DFT results

As3Cs3GeLi2 (R32, no. 155) / r2SCAN+rVV10 / formation enthalpy: -0.6 eV/atom
V-Pt compound V2Pt3 (I4/mmm, no. 139) / r2SCAN+D4 / formation enthalpy: -0.6 eV/atom
LuHfNi2P2 (P63/mmc) / r²SCAN / formation enthalpy: -1.2 eV/atom
Ti-Ta-Ru compound Ti2TaRu3 (P4/mmm, no. 123) / r²SCAN / formation enthalpy: -0.7 eV/atom
Co2GaAl4 (C2/m) / r²SCAN / formation enthalpy: -0.3 eV/atom
I13P3Rb2Zn10 (Cm, no. 8) / r2SCAN+rVV10 / formation enthalpy: -0.7 eV/atom
bismuth monoxide (BiO) (P-3m1, no. 164) / r2SCAN+rVV10 / formation enthalpy: -1.0 eV/atom; vs observed: BiO (phase not stated): formation enthalpy = -49.9 kcal/mol (298 K)
Mg2Rh3Ir3C (magnesium rhodium iridium carbide) (R3m, no. 160) / r²SCAN / formation enthalpy: -0.3 eV/atom